Computed values

| crystal | space group | theory | light transmittance τv of a 10 nm layer [%] | energy width ΔE of the hyperbolic window [eV] | average interband contribution to Im(ε) in the 800–2500 nm range |
|---|---|---|---|---|---|
| CsMo3Te3 | #176 | r²SCAN+rVV10 | 37 | 0.31 | 1.3 |
| BaLaMn2O5 | #123 | r²SCAN+U | 93 | 1.06 | 0.10 |
| LuY3S4 | #12 | r2SCAN | 76 | 0.00 | 5.2 |
| Ca2TiTaN4 | P2/m | r2SCAN | 65 | 0.00 | 0.42 |